First-principles data

compound & symmetry & theory & remark & magnetic moment per formula unit [μB] \\
\hline
LiBC$_2$O$_6$ & No. 34 & PBE0 & - & 0.00 \\
Ba$_2$CuAl intermetallic & No. 160 & r2SCAN+rVV10 & - & 0.6 \\
D019 Fe$_3$Ga & - & r2SCAN+SOC & - & 7.17 \\
Sc$_3$In(SH)$_4$S$_4$ & No. 156 & r2SCAN & - & 0.00 \\
L12 FePd3 & Pm-3m & GAM & - & 4.33 \\
Pt2CuB & Immm & r2SCAN & - & 0.00 \\
double perovskite Ba2NiMoO6 & Fm-3m & WC & other calculations of this phase find no net moment & 2.0 \\
ZrMo3 & Pm-3n & r2SCAN & - & 0.00 \\